First-principles data

| compound | symmetry | functional | net moment [μB/formula unit] |
|---|---|---|---|
| Sn2O4Se | Cm, No. 8 | r²SCAN+rVV10 | 0.00 |
| Ni3Cu intermetallic | C2/m, No. 12 | HISS | 2.61 |
| barium mercury oxide (BaHgO2) | P63/mmc, No. 194 | HSE06 hybrid DFT | 0.00 |
| lithium chromium molybdenum sulfide (Li2CrMoS4) | P2/m, No. 10 | r2SCAN meta-GGA | 0.00 |
| chalcopyrite AgInS2 | I-42d | HSE06+D3 | 0.00 |
| CoNi3O4 | Cmmm | HSEsol | 9.00 |
| calcium chromium selenide (CaCr2Se4) | Imma, No. 74 | r2SCAN meta-GGA | 6.00 |
| Ce2O2S | P-3m1 | HSE12s | 2.0 |